Computed values

r2SCAN run on tantalum vanadium antimonide (Ta3V3Sb2) (space group R32) finished: volume of the unit cell (hexagonal axes) = 398.9 Å³, number of atoms in the cell = 24
PET-OMat-S (machine-learned potential) run on PtCoOSe (space group R3m) finished: cell volume (hexagonal axes, 12 atoms) = 180.8 Å³, volume per atom = 15.07 Å³